## ZrCr₂Se₄ [C2/m, No. 12]
r²SCAN results
ρλ along the worst axis: 111 ×10⁻¹⁶ Ω m²
transport spin polarisation: 43 %

## ScZr2NbZn8 [R3m]
r²SCAN results
ρλ along the worst axis: 34.7 ×10⁻¹⁶ Ω m²

## GaLa₄SbO [Cmcm, No. 63]
r2SCAN+rVV10 results
ρλ along the worst axis: 45.5 ×10⁻¹⁶ Ω m²
transport spin polarisation: 13 %

## ZnIrTi₂ [P4/mmm, No. 123]
r²SCAN results
ρλ along the worst axis: 12.8 ×10⁻¹⁶ Ω m²

## Mn₅Ti₃P₄ [Pm, No. 6]
r²SCAN results
ρλ along the worst axis: 32.7 ×10⁻¹⁶ Ω m²
transport spin polarisation: -22 %

## Cu₄Sr₃Si₂ [C2/m, No. 12]
r²SCAN results
ρλ along the worst axis: 50.6 ×10⁻¹⁶ Ω m²

## Y2Ni12Si7 [P-6]
r²SCAN results
ρλ along the worst axis: 40.2 ×10⁻¹⁶ Ω m²

## LaZnAl2 [Pnma]
r²SCAN results
ρλ along the worst axis: 22.8 ×10⁻¹⁶ Ω m²